Simulation summary

- Co5NiPt2 (P2/m): r2SCAN (remark: the magnetic order is undecided) magnetic moment 11.00 μB/formula unit
- Fe₃Co₂Pd (Cmmm, #65): PBE (remark: another spin order may be lower) magnetic moment 12.56 μB/formula unit
- NiFe (R3̄m, #166): r2SCAN magnetic moment 3.46 μB/formula unit
- ErPtBi (F-43m): HSEsol (remark: another spin order may be lower) magnetic moment 3.01 μB/formula unit